First-principles data

lithium nitride (space group P6$_{3}$/m, hexagonal) by DFT (r2SCAN) => formation energy per atom -0.4 eV/atom [expt.: Li3N (P6/mmm): formation enthalpy = -164.56 kJ/mol (298 K)]
LuHfNbO$_{6}$ (space group Pc, monoclinic) by DFT (r2SCAN) => formation energy per atom -3.5 eV/atom
Au$_{2}$Hg (space group Cmcm, orthorhombic) by DFT (r2SCAN) => formation energy per atom 0.1 eV/atom
HfMoSi (space group F-43m) by DFT-PBE => formation energy per atom -0.1 eV/atom
Ac$_{2}$ZnO$_{4}$ (space group I4/mmm, tetragonal) by hybrid DFT (HSE06) => formation energy per atom -2.8 eV/atom
KBa4Zn2Al3Bi (space group P-6m2) by DFT (r2SCAN) => formation energy per atom -0.4 eV/atom
LiLuI$_{4}$ (space group P2/c, monoclinic) by r2SCAN+rVV10 => formation energy per atom -1.4 eV/atom
Sc2NS (space group R-3m) by DFT (r2SCAN) => formation energy per atom -2.1 eV/atom
rubidium germanium chloride (space group Pc, monoclinic) by r2SCAN+rVV10 => formation energy per atom -1.5 eV/atom
VWCO (space group R3m, rhombohedral) by DFT-PBEsol => formation energy per atom -0.7 eV/atom
Rh$_{2}$IrH$_{2}$ (space group I4/mmm, tetragonal) by DFT (r2SCAN) => formation energy per atom 0.1 eV/atom
ScTi$_{2}$AlGe (space group P4/nmm, tetragonal) by DFT-PBE => formation energy per atom -0.6 eV/atom